Simulation summary

Compound	Symmetry	Theory	Remark	Magnetic moment [μB per formula unit]
Mo6Be2C7	R3m	DFT-r2SCAN	-	0.00
V3S4	P63/m	DFT-PBEsol	-	0.00
La4Cu5Sb8	P4mm	DFT-r2SCAN	-	0.00
Nb2O5	P21212	DFT-r2SCAN	-	0.00
CaLaFeSnO6	Pc	r2SCAN+rVV10	-	0.00
LiSr2SbO	P4/mmm	DFT-r2SCAN	-	0.00
YIrO4	Pc	DFT-r2SCAN	-	0.00
Ba3SrHfSb2Se3	R3m	DFT-HSE06	-	0.00
In2IBr	Amm2	r2SCAN+rVV10	-	0.00
Y8Sc23VO48	P2	DFT-r2SCAN	the magnetic order is undecided	2.00
KMnO4	P21/c	r2SCAN+rVV10	-	0.00
Ta2AgB3	P-3m1	r2SCAN+rVV10	-	0.00
LiBaMgSiN3	C2/m	r2SCAN+rVV10	-	0.00
Pd8Ga2Te	Imma	DFT-r2SCAN	-	0.00
KPt6TlB2	P6/mmm	r2SCAN+rVV10	-	0.00
K4Na2MnCl8	I4/mmm	DFT-r2SCAN	another spin order may be lower	5.00
SiTeI2	Pna21	DFT-r2SCAN	-	0.00
Ca4Hf3TiO12	I4mm	r2SCAN+rVV10	-	0.00
Sc6NiSi3	P21/m	DFT-PBE	-	0.00
K2CdP2O7	P-421m	DFT-r2SCAN	-	0.00
RbIn2PuI6	R3	r2SCAN+rVV10	-	0.00
SrCo2(AsO4)2	P-1	r2SCAN+U	-	0.00
Ca2Al3Si	P-6m2	DFT-r2SCAN	-	0.00
RbLuW2O8	P-3m1	DFT-r2SCAN	-	0.00